Computed values

SevenNet-0+D3(BJ) (machine-learned potential) predicts that Hf₄O₄TeS₃ [Amm2] has a volume of the conventional unit cell of 375.7 Å³, a number of formula units Z of 2 and a volume per atom of 15.65 Å³.
GGA-PBE gives CrNi [P4/mmm] a volume of the conventional unit cell (2 atoms) of 22.96 Å³.
PET-OMat-S (machine-learned potential) predicts that zinc-blende CaTe has a volume of the conventional unit cell (Z = 4) of 360.0 Å³.
r²SCAN predicts that In₃PAsSb [Imm2] has a volume of the conventional unit cell (12 atoms) of 355.8 Å³.